When Au substituting for Cu (site 5 of 5) in Pt4NiCu11 [Fmmm] (1 in 22) is calculated with SevenNet-0 (machine-learned potential), the ΔE_sub is 0.1 eV.
We ran DFT-HSE06 on N on the O site (N_O) in a-Ga–O (40 at.% Ga and 60 at.% O) (remark: this method missed its lab check; a learned potential made the glass; only 3 of 6 sites gave a value) and found that its standard deviation of the vertical -1 → 0 trap level above the valence band edge, taken over sites is 0.43 eV.